Computed values

| Formula | Space group | Theory | Compression modulus [GPa] |
|---|---|---|---|
| monoclinic C₁₀H₅Ag₂N₃O₄ | Cc | r2SCAN+rVV10 | 27 |
| monoclinic C₁₈H₂₂N₂O₆ | C2 | r2SCAN+rVV10 | 12 |
| PbTa2V2O11 | R-3m | r²SCAN | 107 |
| orthorhombic BaLaSn₂ | Cmcm | r²SCAN | 40 |
| monoclinic KGdW₂O₈ | C2/c | r²SCAN | 100 |
| hexagonal Zr₂TaCu₆ | P6/mmm | r²SCAN | 152 |